With r2SCAN meta-GGA, we obtain for Y4AlS3 in Cmmm (remark: metallic, and in good metals electrons carry most of the heat) a Pugh's ductility index (B/G) of 1.60, a longitudinal speed of sound of 5.75 km s⁻¹, a transverse wave speed cT of 3.36 km s⁻¹, a mean sound velocity vm of 3.72 km s⁻¹, a TD of 392 K and a minimum lattice thermal conductivity κ_min of 0.86 W/m·K.
With r2SCAN meta-GGA, we obtain for ZrCr2 in Cmcm, no. 63 (remark: metallic, and in good metals electrons carry most of the heat) a Pugh's ductility index (B/G) of 1.72, a longitudinal speed of sound of 4.71 km s⁻¹, a transverse wave speed cT of 2.69 km s⁻¹, a mean sound velocity vm of 2.99 km s⁻¹, a TD of 349 K and a minimum lattice thermal conductivity κ_min of 0.86 W/m·K.
Calculations on YNi3Pt2 in P6/mmm with r2SCAN meta-GGA (remark: metallic, and in good metals electrons carry most of the heat) yield a Pugh's ductility index (B/G) of 2.30, a longitudinal speed of sound of 4.84 km s⁻¹, a transverse wave speed cT of 2.54 km s⁻¹, a mean sound velocity vm of 2.84 km s⁻¹, a TD of 341 K and a minimum lattice thermal conductivity κ_min of 0.89 W/m·K.
With r2SCAN+U, we obtain for graftonite-type Mn3(PO4)2 a Pugh's ductility index (B/G) of 2.20, a longitudinal speed of sound of 5.96 km s⁻¹, a transverse wave speed cT of 3.17 km s⁻¹, a mean sound velocity vm of 3.54 km s⁻¹, a TD of 460 K and a minimum lattice thermal conductivity κ_min of 1.3 W/m·K.
Calculations on SrCu3O4 in Pm-3n, no. 223 with r2SCAN meta-GGA yield a Pugh's ductility index (B/G) of 1.99, a longitudinal speed of sound of 6.45 km s⁻¹, a transverse wave speed cT of 3.53 km s⁻¹, a mean sound velocity vm of 3.94 km s⁻¹, a TD of 521 K and a minimum lattice thermal conductivity κ_min of 1.5 W/m·K.
With r2SCAN meta-GGA, we obtain for Na4Sn3S8 in C2/c, no. 15 a Pugh's ductility index (B/G) of 2.40, a longitudinal speed of sound of 3.90 km s⁻¹, a transverse wave speed cT of 2.02 km s⁻¹, a mean sound velocity vm of 2.26 km s⁻¹, a TD of 232 K and a minimum lattice thermal conductivity κ_min of 0.52 W/m·K.
With r2SCAN meta-GGA, we obtain for Gd3AlC in Pm-3m (remark: metallic, and in good metals electrons carry most of the heat) a Pugh's ductility index (B/G) of 1.29, a longitudinal speed of sound of 4.66 km s⁻¹, a transverse wave speed cT of 2.88 km s⁻¹, a mean sound velocity vm of 3.17 km s⁻¹, a TD of 327 K and a minimum lattice thermal conductivity κ_min of 0.69 W/m·K.
With r2SCAN meta-GGA, we obtain for Ti5MnRu6 in Immm, no. 71 (remark: metallic, and in good metals electrons carry most of the heat) a Pugh's ductility index (B/G) of 2.03, a longitudinal speed of sound of 6.50 km s⁻¹, a transverse wave speed cT of 3.54 km s⁻¹, a mean sound velocity vm of 3.95 km s⁻¹, a TD of 485 K and a minimum lattice thermal conductivity κ_min of 1.3 W/m·K.